crystal & symmetry & method & result \\
\hline
GdCuZn & Imm2 & PBE & volume of the conventional unit cell 234.1 Å³; number of atoms in the cell 12 \\
Chevrel-phase lanthanum molybdenum sulfide & - & r2SCAN & volume of the conventional unit cell (hexagonal axes) 846.4 Å³; number of atoms in the cell 45 \\
orthorhombic Co3Ga4 & Amm2, no. 38 & r2SCAN & volume of the conventional unit cell 355.3 Å³; number of atoms in the cell 28 \\
monoclinic Au3Pd4Ti2 & C2/m, no. 12 & r2SCAN & volume of the conventional unit cell 281.9 Å³; number of atoms in the cell 18 \\
Ti6BSi2 & P-62m & MACE-MPA-0 (machine-learned potential) & volume of the conventional unit cell (9 atoms) 131.6 Å³; volume per atom 14.62 Å³ \\
tetragonal AgPd5Te & P4/mmm, no. 123 & PBEsol & volume of the conventional unit cell (7 atoms) 116.9 Å³ \\
HgGa2Po4 & I-42m & PBEsol & volume of the conventional unit cell (Z = 2) 472.9 Å³ \\
orthorhombic As3B4N & Pmm2, no. 25 & r2SCAN & volume of the conventional unit cell (Z = 1) 92.74 Å³; volume per atom 11.59 Å³ \\
trigonal NiPd2Sc3 & P-3m1, no. 164 & r2SCAN & volume of the conventional unit cell (12 atoms) 206.0 Å³ \\
monoclinic HgLi2S2Se2Si & C2, no. 5 & PBEsol & volume of the conventional unit cell (Z = 2) 348.1 Å³ \\
trigonal GeO6Sb2 & P-31m, no. 162 & PBEsol & volume of the conventional unit cell 117.9 Å³; number of atoms in the cell 9 \\
Zn3S2Cl2 & C2 & r2SCAN & volume of the conventional unit cell (28 atoms) 616.0 Å³ \\
hexagonal C2HfSi & P63mc, no. 186 & PBE & volume of the conventional unit cell 106.8 Å³; number of atoms in the cell 8 \\
monoclinic CeCl6KNa & Cm, no. 8 & PBEsol & volume of the conventional unit cell 536.1 Å³; number of atoms in the cell 18; volume per atom 29.78 Å³ \\
BiSbS3 & Pnma & HSE06+D3 & volume of the conventional unit cell (Z = 4) 465.8 Å³; volume per atom 23.29 Å³ \\
orthorhombic Ir3NiSi8 & Pmmm, no. 47 & MACE-MPA-0 (machine-learned potential) & volume of the conventional unit cell (12 atoms) 181.1 Å³; volume per atom 15.09 Å³ \\
YBiV2O8 & I-4 & r²SCAN+rVV10 & volume of the conventional unit cell (24 atoms) 291.1 Å³ \\
trigonal SSb3Te2 & P-3m1, no. 164 & r²SCAN+rVV10 & volume of the conventional unit cell 363.4 Å³; number of atoms in the cell 12 \\
KZn4As3 & P4/mmm & MACE-MPA-0 (machine-learned potential) & volume of the conventional unit cell (8 atoms) 181.5 Å³; volume per atom 22.68 Å³ \\
PdBi2 & Pa-3 & r2SCAN & volume of the conventional unit cell 310.8 Å³; number of atoms in the cell 12 \\
trigonal BH5Mg & P3m1, no. 156 & r²SCANh & volume of the conventional unit cell (7 atoms) 62.58 Å³; volume per atom 8.940 Å³ \\
CsK2TlBr4 & P2/m & r²SCAN+rVV10 & volume of the conventional unit cell 304.5 Å³; number of formula units Z 1 \\
trigonal LuScSe2 & P-3m1, no. 164 & rMS-RPBEl & volume of the conventional unit cell (16 atoms) 345.1 Å³ \\
tetragonal C4HfPTa4 & I4/mmm, no. 139 & r2SCAN & volume of the conventional unit cell 248.8 Å³; number of formula units Z 2 \\